Simulation summary

compound	symmetry	theory	remark	magnetic moment [μB per formula unit]
LaCrGe3	P63/mmc	DFT-PBEsol	other calculations of this phase find no net moment	1.22